r²SCAN predicts that triclinic Ag2 Ba1 S3 Se1 Si1 (space group P1) (remark: signs depend on the cell's orientation) has a piezoelectric stress coefficient e31 of -0.20 C/m², a piezoelectric stress coefficient e32 of 0.13 C/m², a piezoelectric stress coefficient e33 of 0.10 C/m², a piezoelectric stress coefficient e34 of 0.02 C/m², a piezoelectric stress coefficient e35 of -0.02 C/m² and a piezoelectric stress coefficient e36 of -0.09 C/m².